Simulation summary

- BaSr2LaIr [P4/mmm]: r2SCAN meta-GGA nearest-neighbour bond length d(La–Ir) 2.77 Å, nearest-neighbour bond length d(Sr–Ir) 3.09 Å, nearest-neighbour bond length d(Ba–Sr) 4.15 Å